compound & space group & theory & result \\
\hline
Bi5Ga3 & Pmn21, #31 & r2SCAN+rVV10 & cell volume (Z = 10) 2598 Å³; volume per atom 32.47 Å³ \\
cadmium ferrite (CdFe2O4) & R3m, #160 & r2SCAN+U & unit-cell volume (hexagonal axes) 497.7 Å³; number of formula units Z 6 \\
Ti8CN3 & C222, #21 & GFN1-xTB (tight binding) & cell volume (Z = 2) 297.1 Å³; volume per atom 12.38 Å³ \\
Zn3CuRb2F12 & P21/m, #11 & r2SCAN meta-GGA & volume of the unit cell 521.3 Å³; number of formula units Z 2 \\